{"compound": "Sr-Pt-Au compound Sr4PtAu", "space_group": "P4/mmm", "method": "DFT (r2SCAN)", "Re(ε) at 633 nm": -12, "dielectric loss factor ε″ at 633 nm wavelength": 14}